Simulation summary

Formula & Space group & Method & Result \\
\hline
Al2 Fe3 V1 & Cmmm & DFT-r2SCAN & electrons per atom (filled shells, V 3d) 3.9; band centre from the Fermi level (filled shells, V 3d) -2.22 eV; electrons per atom (filled shells, Fe 3d) 7.0; band centre from the Fermi level (filled shells, Fe 3d) -2.04 eV; electrons per atom (filled shells, Al 3p) 2.5; band centre from the Fermi level (filled shells, Al 3p) -3.79 eV \\
Ba2 Ga4 Ni5 & Fmmm & DFT-r2SCAN & electrons per atom (filled shells, Ba 5p) 5.9; band centre from the Fermi level (filled shells, Ba 5p) -13.39 eV; electrons per atom (filled shells, Ni 3d) 8.9; band centre from the Fermi level (filled shells, Ni 3d) -1.77 eV; electrons per atom (filled shells, Ga 4s) 1.4; band centre from the Fermi level (filled shells, Ga 4s) -6.55 eV \\